{"compound": "Ba2GdWO6", "space_group": "Fm-3m", "method": "DFT (r2SCAN)", "total spin moment per formula unit [μB]": 7.99}
{"compound": "TaFePt2", "space_group": "I4/mmm", "method": "hybrid DFT (HSE06)", "total spin moment per formula unit [μB]": 2.78}
{"compound": "pyrochlore Ir2In2O7", "method": "DFT (r2SCAN)", "total spin moment per formula unit [μB]": 2.00}
{"compound": "α-Se2Br2", "method": "r2SCAN+rVV10", "total spin moment per formula unit [μB]": 0.00}
{"compound": "IrCoMn2Si2", "space_group": "Pmc21, no. 26", "method": "DFT-PBEsol", "remark": "another spin order may be lower", "total spin moment per formula unit [μB]": 5.93}
{"compound": "BiMnO3", "space_group": "R3", "method": "DFT (r2SCAN)", "remark": "not the ground state", "total spin moment per formula unit [μB]": 1.0}
{"compound": "Hf10Ga3Sn2C6", "space_group": "P-6m2", "method": "DFT (r2SCAN)", "total spin moment per formula unit [μB]": 0.00}
{"compound": "Cr2Cs6O7", "space_group": "P21/c, no. 14", "method": "DFT (r2SCAN)", "total spin moment per formula unit [μB]": 0.00}
{"compound": "alpha-NaFeO2-type BiKSe2", "method": "r2SCAN+rVV10", "total spin moment per formula unit [μB]": 0.00}
{"compound": "Au3TiMg2", "space_group": "P4/mmm, no. 123", "method": "DFT (LDA)", "remark": "other calculations of this phase find no net moment", "total spin moment per formula unit [μB]": 0.73}
{"compound": "KNaTe", "space_group": "Pnma", "method": "HSE06+D3", "total spin moment per formula unit [μB]": 0.00}
{"compound": "Be2CuRh", "space_group": "P4/mmm, no. 123", "method": "DFT (r2SCAN)", "total spin moment per formula unit [μB]": 0.00}